[r2SCAN with HSE06's shift] amorphous Ge38Sb26Se36 (remark: a learned potential made the glass): index of refraction at 1550 nm = 4.469
[r2SCAN with HSE06's shift] a-Te-Ge-In (37 at.% Ge and 12 at.% In, balance Te) (remark: a learned potential made the glass): index of refraction at 1550 nm = 4.603
[r2SCAN with HSE06's shift] amorphous Ge25Sb25Te26Se24 (remark: a learned potential made the glass): index of refraction at 1550 nm = 4.489
[r2SCAN with HSE06's shift] a-Se-Ge (44 at.% Ge, balance Se) (remark: a learned potential made the glass): index of refraction at 1550 nm = 3.069
[r2SCAN with HSE06's shift] a-Se-As-Ge (24 at.% As and 10 at.% Ge, balance Se) (remark: a learned potential made the glass): index of refraction at 1550 nm = 2.643
[r2SCAN with HSE06's shift] a-Se-Ge-Sn (21 at.% Ge and 12 at.% Sn, balance Se) (remark: a learned potential made the glass): index of refraction at 1550 nm = 2.586
[r2SCAN with HSE06's shift] a-Se-S-As-Ge (28 at.% S, 21 at.% As and 21 at.% Ge, balance Se) (remark: a learned potential made the glass): index of refraction at 1550 nm = 2.499
[r2SCAN with HSE06's shift] a-Se-As-Sn (32 at.% As and 13 at.% Sn, balance Se) (remark: a learned potential made the glass): index of refraction at 1550 nm = 3.222
[r2SCAN with HSE06's shift] a-Te-Ge-Sb (34 at.% Ge and 28 at.% Sb, balance Te) (remark: a learned potential made the glass): index of refraction at 1550 nm = 5.308
[r2SCAN with HSE06's shift] a-Se-As-Ge (31 at.% As and 7 at.% Ge, balance Se) (remark: a learned potential made the glass): index of refraction at 1550 nm = 2.692
[r2SCAN with HSE06's shift] a-Si-Se-Te (33 at.% Se and 31 at.% Te, balance Si) (remark: a learned potential made the glass): index of refraction at 1550 nm = 2.471
[r2SCAN with HSE06's shift] a-Te-Sb (39 at.% Sb, balance Te) (remark: a learned potential made the glass): index of refraction at 1550 nm = 5.141
[r2SCAN with HSE06's shift] amorphous As11Te89 (remark: a learned potential made the glass): index of refraction at 1550 nm = 4.960
[r2SCAN with HSE06's shift] amorphous Ge33Sb25Te27S15 (remark: a learned potential made the glass): index of refraction at 1550 nm = 4.786
[r2SCAN with HSE06's shift] amorphous As23Ge5Se72 (remark: a learned potential made the glass): index of refraction at 1550 nm = 2.698
[r2SCAN with HSE06's shift] a-Te-Sb-P (13 at.% Sb and 11 at.% P, balance Te) (remark: a learned potential made the glass): index of refraction at 1550 nm = 4.990
[r2SCAN with HSE06's shift] a-Se-Ge-As (35 at.% Ge and 26 at.% As, balance Se) (remark: a learned potential made the glass): index of refraction at 1550 nm = 3.436
[r2SCAN with HSE06's shift] amorphous Sb27Ga9Ge5Te59 (remark: a learned potential made the glass): index of refraction at 1550 nm = 4.528